Simulation summary

Q: What does r2SCAN+rVV10 give for BaCa<sub>2</sub>Se<sub>3</sub> [P-3m1]?
A: The volume of the unit cell is 173.9 Å³, the number of formula units Z is 1 and the volume per atom is 28.98 Å³.

Q: What does PBE give for FeNi<sub>2</sub> [I4/mmm]?
A: The volume of the unit cell (Z = 2) is 66.92 Å³.

Q: What does HSEsol give for KAlTe<sub>2</sub> [C2/c]?
A: The volume of the unit cell is 2237 Å³, the number of atoms in the cell is 64 and the volume per atom is 34.95 Å³.

Q: What does r²SCAN give for Er(ClO<sub>4</sub>)<sub>3</sub> [P6<sub>3</sub>/m]?
A: The volume of the unit cell is 409.3 Å³, the number of atoms in the cell is 32 and the volume per atom is 12.79 Å³.

Q: What does MS-B86bl give for Hg<sub>2</sub>SnGeAs<sub>2</sub>P<sub>2</sub> [C2]?
A: The volume of the unit cell (16 atoms) is 410.1 Å³ and the volume per atom is 25.63 Å³.

Q: What does PBE give for rock-salt HfC [Fm-3m]?
A: The volume of the unit cell is 100.4 Å³, the number of atoms in the cell is 8 and the volume per atom is 12.55 Å³.

Q: What does r2SCAN+rVV10 give for LiOCN [Cm]?
A: The volume of the unit cell is 82.08 Å³, the number of atoms in the cell is 8 and the volume per atom is 10.26 Å³.

Task: estimate the PBEsol result for LiFe6Ge4 [R-3m].
Answer: volume of the unit cell (hexagonal axes) 407.9 Å³, number of formula units Z 3 and volume per atom 12.36 Å³

Q: What does r2SCAN+rVV10 give for P4S10 [P-1]?
A: The volume of the unit cell is 700.8 Å³ and the number of atoms in the cell is 28.

Q: What does MACE-MPA-0 (machine-learned potential) give for Ta<sub>2</sub>Nb<sub>3</sub>Pd [Cmmm]?
A: The volume of the unit cell (Z = 2) is 212.9 Å³.

Task: estimate the PBE result for CsTaF<sub>6</sub> [P6<sub>3</sub>mc].
Answer: volume of the unit cell 612.8 Å³ and number of formula units Z 2

Task: estimate the r2SCAN+D4 result for HfTe<sub>5</sub> [Cmcm].
Answer: volume of the unit cell (Z = 4) 819.1 Å³

Q: What does HSE06 give for TiGeO<sub>4</sub> [C2/m]?
A: The volume of the unit cell is 259.8 Å³ and the number of formula units Z is 4.

Q: What does PBEsol give for SrAuSi2 [Cmcm]?
A: The volume of the unit cell (Z = 4) is 330.1 Å³.

Q: What does r²SCAN give for CoRuSi<sub>2</sub> [P2<sub>1</sub>]?
A: The volume of the unit cell is 96.08 Å³, the number of atoms in the cell is 8 and the volume per atom is 12.01 Å³.

Q: What does LDA give for pseudobrookite-type MgTi<sub>2</sub>O<sub>5</sub>?
A: The volume of the unit cell is 352.3 Å³ and the number of formula units Z is 4.

Q: What does rMS-RPBEl give for HfZr<sub>4</sub>Ag [P4/mmm]?
A: The volume of the unit cell (Z = 1) is 131.7 Å³.

Task: estimate the HSE06 result for ZrAu<sub>3</sub> [Pmmn].
Answer: volume of the unit cell (Z = 2) 145.5 Å³

Task: estimate the r2SCAN+rVV10 result for NiAu4S3 [P1].
Answer: volume of the unit cell 550.4 Å³ and number of formula units Z 4

Task: estimate the r²SCAN result for rhombohedral BiAlO<sub>3</sub>.
Answer: volume of the unit cell (hexagonal axes, 30 atoms) 333.9 Å³

Task: estimate the HISS+SOC result for HfNi<sub>4</sub>Cd [F-43m].
Answer: volume of the unit cell 313.0 Å³, number of atoms in the cell 24 and volume per atom 13.04 Å³

Q: What does r²SCAN give for Lu<sub>4</sub>N<sub>2</sub>S<sub>3</sub> [Pnnm]?
A: The volume of the unit cell (Z = 2) is 342.4 Å³.

Q: What does r²SCAN give for ZrS2 [Fd-3m]?
A: The volume of the unit cell (48 atoms) is 1146 Å³ and the volume per atom is 23.88 Å³.

Task: estimate the PBE+D3(BJ) result for AgBiPI [R3m].
Answer: volume of the unit cell (hexagonal axes, 12 atoms) 312.4 Å³